DFT results

With r2SCAN+rVV10, we obtain for a Mg(0001)/rock salt-type NaCl(110) stack (remark: this method failed a lab check: a work of adhesion's change between two substrates) a work of separation of 0.34 J/m², a work of adhesion (at most twice the metal's surface energy) of 0.34 J/m² and a contact angle of 119 degrees.
Calculations on double perovskite strontium magnesium molybdate (space group P2$_{1}$/c) (temp. 600 K) with DFT-r2SCAN yield a frequency below which heat is carried in 100 nm grains (50%) of 109 cm-1 and a frequency below which heat is carried in 100 nm grains (90%) of 392 cm-1.
Calculations on Ca$_{2}$YHfBi$_{4}$ (space group P2/m) with r2SCAN+rVV10 yield a states at the Fermi level of 0.28 per eV per atom.
Calculations on Cs$_{2}$MgBr$_{3}$Cl (space group Immm) with r2SCAN+SOC yield a r2SCAN gap with the coupling of 4.80 eV.
With EAM (force field), we obtain for TiFePd$_{2}$ (space group I4/mmm) a volume of 14.8 Å³ per atom.
Calculations on a (21$\bar{3}$1)-oriented Y$_{2}$Fe$_{3}$Ru surface (space group R$\bar{3}$m) with DFT-r2SCAN yield a surface energy of 1.71 J/m².
With r2SCAN+rVV10, we obtain for C$_{16}$H$_{18}$O$_{2}$ (space group C2/c) an electrons per atom (filled shells, C 2p) of 2.8, a band centre from the valence band top (filled shells, C 2p) of -4.87 eV, an electrons per atom (filled shells, H 1s) of 0.7, a band centre from the valence band top (filled shells, H 1s) of -5.46 eV, an electrons per atom (filled shells, O 2p) of 4.3 and a band centre from the valence band top (filled shells, O 2p) of -4.73 eV.
Calculations on NbSi (space group P2$_{1}$3) with DFT-r2SCAN yield a shear modulus of 84.0 GPa, a Young's modulus of 218 GPa, a Poisson ratio of 0.30, a density of 6.26 g/cm³, a hydrostatic bulk modulus of 182 GPa and a universal anisotropy index of 0.22.